{"compound": "WPt2", "space_group": "Immm", "method": "PBEsol", "remark": "without LO-TO splitting", "top zone-centre optical mode [cm^-1]": 190}
{"compound": "Zr7O9F10", "space_group": "Pbam", "method": "r2SCAN+rVV10", "remark": "without LO-TO splitting", "top zone-centre optical mode [cm^-1]": 853}